DFT results

We ran Boltzmann transport with scattering in proportion to the density of states (r²SCAN's bands fitted to HSE06's, with spin-orbit coupling) on PdRuCa<sub>2</sub>H<sub>6</sub> (space group Fm-3m) (temperature: 600, bands: hse06) and found that its Seebeck coefficient α (no doping, 600 K, 1/τ ∝ DOS) is -279 μV/K.